First-principles data

ZnCoS2 (I-42d) was studied in r2SCAN+rVV10, where its total spin moment equals 0.00 μB/formula unit.
Within DFT (r2SCAN), triclinic RuAg$_4$ (P$\bar{1}$) (remark: not the ground state) is found to have a net magnetic moment of 0.00 μB/formula unit.
Within DFT (r2SCAN), monoclinic Cd$_2$GaF$_7$ (P2$_1$/c) is found to have a total magnetic moment of 0.00 μB per formula unit.
cubic ZrTiFe$_4$ (F$\bar{4}$3m) was studied in DFT (LDA) (remark: doubtful), where its net magnetic moment equals 5.72 μB per formula unit.
Within DFT (r2SCAN), rhombohedral Ti$_2$Be$_{17}$ (R$\bar{3}$m) is found to have a net moment of 0.00 μB/formula unit.
Within DFT (r2SCAN), tetragonal RhPdAs (P4/nmm) is found to have a total magnetization of 0.00 μB per formula unit.
Within DFT (r2SCAN), tetragonal ZnFe$_2$S$_4$ (I$\bar{4}$2m) is found to have a magnetic moment per formula unit of 0.00 μB.
orthorhombic TaW$_2$GeC (Cmcm) was studied in DFT (r2SCAN), where its total magnetic moment equals 0.00 μB per formula unit.
cubic Cs$_2$NaCoF$_6$ (Fm$\bar{3}$m) was studied in hybrid DFT (HSE06) (remark: other calculations of this phase find no net moment), where its total magnetic moment per formula unit equals 4.0 μB.
Within r2SCAN+rVV10, Rb4La3CeSe8 (rubidium lanthanum cerium selenide) (R-3m) is found to have a magnetic moment per formula unit of 1.00 μB.
Within RPBE, tetragonal Ti$_4$Ir$_5$Ni (P4/mmm) (remark: doubtful) is found to have a magnetic moment of 0.16 μB per formula unit.
monoclinic La$_2$NiFeO$_6$ (C2/m) was studied in DFT (r2SCAN), where its total magnetic moment equals 0.00 μB/formula unit.
Within DFT (r2SCAN), trigonal PbBVO$_5$ (P3$_1$) is found to have a magnetic moment per formula unit of 0.01 μB.
Within PBEsol+SOC, PbMn2Cl6 (P-31m) (remark: other calculations of this phase find no net moment) is found to have a total magnetic moment of 9.99 μB/formula unit.
rhombohedral LaScO$_3$ (R3c) was studied in DFT (r2SCAN), where its total magnetic moment equals 0.00 μB per formula unit.
Within rev-vdW-DF2, Nowotny chimney-ladder Mn$_{15}$Si$_{26}$ is found to have a total magnetic moment per formula unit of 0.00 μB.
Within DFT (r2SCAN), cubic Sr$_2$RhAu (Fm$\bar{3}$m) is found to have a magnetic moment of 0.00 μB/formula unit.
Ca2Zr2N2S3 (C2/m) was studied in DFT (r2SCAN), where its net moment per formula unit equals 0.00 μB.
Within r2SCAN+U, triclinic Sr$_{16}$V$_7$WO$_{32}$ (P$\bar{1}$) (remark: the magnetic order is undecided) is found to have a net moment per formula unit of 9.00 μB.
hexagonal Hf$_2$HgN (P6$_3$/mmc) was studied in DFT (r2SCAN), where its net magnetic moment equals 0.00 μB per formula unit.
orthorhombic Nb$_2$TaVO$_8$ (Cmm2) was studied in DFT (r2SCAN) (remark: not the ground state), where its total magnetic moment equals 4.00 μB per formula unit.
Within DFT (r2SCAN), orthorhombic Ho$_4$PtSi$_3$ (Pmm2) (remark: 4f moments left out) is found to have a magnetic moment of 0.00 μB per formula unit.
trigonal CdZn$_2$P$_2$ (P$\bar{3}$m1) was studied in DFT (r2SCAN), where its total magnetic moment equals 0.00 μB per formula unit.
monoclinic Ag$_2$MnCr$_2$S$_6$ (C2/m) was studied in HLE16 (remark: other calculations of this phase find no net moment), where its total spin moment equals 9.00 μB/formula unit.
tetragonal Sr$_2$NiMoO$_6$ (I4/m) was studied in DFT-PBE, where its net moment per formula unit equals 0.00 μB.
Within DFT-PBEsol, tetragonal Co$_2$AgCu$_3$ (P4/mmm) (remark: another spin order may be lower) is found to have a magnetic moment of 3.33 μB per formula unit.
monoclinic VO$_2$ (C2/m) was studied in DFT-PBE, where its magnetic moment per formula unit equals 0.00 μB.
perovskite BiInO$_3$ (Pna2$_1$) was studied in r2SCANh, where its total spin moment equals 0.00 μB per formula unit.
Within hybrid DFT (HSE06), orthorhombic Mn$_2$Au$_5$Si (Pbam) (remark: another spin order may be lower) is found to have a magnetic moment of 9.32 μB/formula unit.
Within r2SCAN+U, tetragonal Mn$_2$TiO$_4$ (P4$_3$22) is found to have a total spin moment of 0.00 μB per formula unit.
Within SCAN, AgPdO2 (Pmmm) is found to have a net magnetic moment of 0.00 μB/formula unit.
tetragonal SrAm$_2$Ti$_2$O$_7$ (I4/mmm) was studied in r2SCAN+U, where its net moment equals 0.00 μB/formula unit.